DFT results

- cubic TiNbV$_{4}$ [F$\bar{4}$3m, #216]: DFT (r2SCAN) bulk elastic modulus 168 GPa